RbNdHgTe3 (Cmcm); r2SCAN+rVV10 (remark: 4f levels left out); energy above hull: 0.0 meV/atom; density: 6.24 g/cm³; formation energy with spin-orbit coupling: -1.173 eV/atom
Pd4Nb5As4 (I4/m); r²SCAN; bulk modulus: 181 GPa